Hf2SnSb3 in P-4m2
functional: r2SCAN
Sn–Sb nearest-neighbor distance: 2.87 Å
Hf–Sb nearest-neighbor distance: 3.02 Å

Ca$_{2}$Fe$_{2}$O$_{5}$ in No. 46
functional: r2SCAN+U
Fe–O nearest-neighbor distance: 1.85 Å
Ca–O nearest-neighbor distance: 2.31 Å

ZnAl$_{3}$ in No. 65
functional: r2SCAN
shortest Al–Al bond length: 2.80 Å
Zn–Al nearest-neighbor distance: 2.80 Å

Cs(UO$_{2}$)$_{2}$(C$_{2}$O$_{4}$)$_{2}$(OH)·H$_{2}$O in No. 11
functional: r2SCAN
H–O nearest-neighbor distance: 0.97 Å
C–O nearest-neighbor distance: 1.25 Å
U–O nearest-neighbor distance: 1.78 Å
Cs–O nearest-neighbor distance: 3.11 Å